Q: What does DFT-r2SCAN give for Ca2SeTe (No. 187)?
A: The volume of the unit cell is 144.1 Å³ and the number of formula units Z is 1.

Task: estimate the r2SCAN+rVV10 result for Rb2CuIrF6 (Fm-3m).
Answer: cell volume (40 atoms) 578.8 Å³

Task: estimate the DFT-PBEsol result for B1 TmSb.
Answer: unit cell volume (Z = 4) 229.3 Å³

Q: What does DFT-r2SCAN give for ScNiNSe (No. 123)?
A: The unit cell volume is 57.03 Å³ and the number of atoms in the cell is 4.

Task: estimate the HSE12s+SOC result for LuAsSb (No. 129).
Answer: unit cell volume (Z = 2) 145.0 Å³

Task: estimate the DFT-PBE result for ordered Hf0.5Zr0.5Ge (No. 123).
Answer: unit cell volume 81.21 Å³ and number of atoms in the cell 4

Task: estimate the DFT (LDA) result for ordered YSc0.5Al0.5N2 (No. 12).
Answer: unit-cell volume (16 atoms) 188.3 Å³

Q: What does HSE06+D3 give for Zn3Se2Br2 (No. 26)?
A: The unit cell volume is 349.7 Å³ and the number of formula units Z is 2.